DFT results

r²SCAN gives ZrMnRh<sub>2</sub> (space group P4/mmm) an energy above hull (E<sub>hull</sub>) of 0.0 meV/atom, an E<sub>coh</sub> of 5.72 eV atom⁻¹, a density of states at the Fermi level of 0.27 per eV per atom, a band-structure Sommerfeld coefficient γ<sub>band</sub> of 2.56 mJ/(mol K²) and a mass density of 9.26 g/cm^3.
r²SCAN gives Ta<sub>4</sub>W<sub>3</sub>Ir (space group Pmmm) an energy above hull (E<sub>hull</sub>) of 49 meV/atom, an E<sub>coh</sub> of 8.13 eV atom⁻¹, a density of states at the Fermi level of 0.50 per eV per atom, a band-structure Sommerfeld coefficient γ<sub>band</sub> of 9.44 mJ/(mol K²), a mass density of 18.33 g/cm^3 and a ΔH<sub>f</sub> (incl. SOC) of -0.275 eV atom⁻¹.